DFT results

compound & space group & theory & remark & result \\
\hline
GaSeF & C2/m, #12 & r²SCAN+D3(BJ) & - & volume of the unit cell (Z = 4) 231.3 Å³; volume per atom 19.28 Å³ \\
SrGe & P2_12_12_1, #19 & r²SCAN & - & cell volume V 457.6 Å³; number of formula units Z 8 \\
Fe5K2Se5 & I4/m, #87 & r²SCAN & - & unit-cell volume (Z = 4) 1092 Å³; volume per atom 22.75 Å³ \\
Sb2Te2Se & Immm, #71 & r²SCAN+SOC & - & unit-cell volume (10 atoms) 317.8 Å³ \\
TaLiOF4 & Cc, #9 & r²SCAN & - & unit cell volume (Z = 4) 371.0 Å³; volume per atom 13.25 Å³ \\
chalcopyrite CuBSe2 & - & HSEsol & - & unit cell volume (16 atoms) 263.8 Å³; volume per atom 16.49 Å³ \\
Sn5C4O & R-3m, #166 & r²SCAN+D3(BJ)-ATM & - & volume of the unit cell (hexagonal axes, Z = 3) 414.9 Å³ \\
ThCs2O3 & P6_3/mcm, #193 & r²SCAN+rVV10 & - & unit cell volume 276.1 Å³; number of atoms in the cell 12 \\
CuPdH & P2_13, #198 & r²SCAN & - & volume of the conventional unit cell 118.4 Å³; number of formula units Z 4 \\
SrCuZn3 & Cmcm & r²SCAN+D3(BJ) & - & volume of the conventional unit cell 379.2 Å³; number of formula units Z 4 \\
In4AgNi3 & Im-3m, #229 & GGA-PBEsol & - & volume of the unit cell (16 atoms) 256.2 Å³ \\
GaAgY & P-6m2, #187 & r²SCAN & - & cell volume V (6 atoms) 126.2 Å³ \\
BaBi2Ga2O7 & R32 & GGA-PBEsol & - & unit cell volume (hexagonal axes) 660.2 Å³; number of formula units Z 3; volume per atom 18.34 Å³ \\
CrLi2OBr5 & Cm, #8 & GGA-PBEsol & - & unit cell volume 469.2 Å³; number of formula units Z 2 \\
MgCu2Sr2O2Se2 & I4/mmm, #139 & HSE06 & - & volume of the conventional unit cell (18 atoms) 304.0 Å³ \\
BaFe2Al6Si3 & P6/mmm & r²SCAN & - & unit cell volume (12 atoms) 200.9 Å³; volume per atom 16.74 Å³ \\
RhCsTe2 & R-3m, #166 & BEEF-vdW & - & conventional cell volume (hexagonal axes) 388.1 Å³; number of formula units Z 3 \\
Al4Au3TiLa2 & P-4m2, #115 & r²SCAN & - & volume of the unit cell 210.4 Å³; number of formula units Z 1 \\
ordered Cd0.75Hg0.25S0.25Te0.25Se0.5 & Cm, #8 & GGA-PBEsol & - & unit cell volume 460.6 Å³; number of atoms in the cell 16 \\
AlGaBi2O6 & P2_1/c, #14 & r²SCAN & - & conventional cell volume 225.0 Å³; number of formula units Z 2 \\
In2PSb & R3m, #160 & HSE03 & - & volume of the conventional unit cell (hexagonal axes) 728.0 Å³; number of formula units Z 6 \\
β-quartz SiO2 & - & GGA-PBEsol & - & volume of the conventional unit cell 123.7 Å³; number of formula units Z 3 \\
rock salt CrN & - & LDA & not the ground state & unit cell volume 63.74 Å³; number of formula units Z 4 \\
Cd2MgO3 & Cc, #9 & GGA-PBEsol & - & cell volume (24 atoms) 348.8 Å³; volume per atom 14.53 Å³ \\
BeSiB & F-43m, #216 & vdW-DF2 & - & cell volume V 122.1 Å³; number of formula units Z 4 \\
Bi-II & - & r²SCAN+rVV10 & - & volume of the unit cell 132.8 Å³; number of atoms in the cell 4 \\
W2B3 & Imm2, #44 & r²SCAN & - & cell volume 97.00 Å³; number of formula units Z 2 \\
Zn4Pt2Ba & P4_2/mnm, #136 & MACE-MPA-0 (machine-learned potential) & - & volume of the unit cell (14 atoms) 268.3 Å³ \\
HfC & P6_3/mmc, #194 & WC & - & unit cell volume (4 atoms) 58.49 Å³ \\
ordered Sb0.5PAs0.5Ga & Imm2, #44 & LDA & - & unit cell volume (12 atoms) 265.4 Å³ \\
In2Tl3Cl7 & R3, #146 & optB86b-vdW & - & volume of the conventional unit cell (hexagonal axes) 1222 Å³; number of formula units Z 3; volume per atom 33.94 Å³ \\
ZnNaRbSe2 & C2/c, #15 & MACE-MPA-0 (machine-learned potential) & - & unit cell volume (20 atoms) 595.6 Å³ \\